Calculations on the La 3d core level of LaPSe4 (P21/m) (reference: fcc lanthanum, in space group 225) with DFT (r2SCAN) yield an initial-state contribution to the core-level shift of -0.79 eV.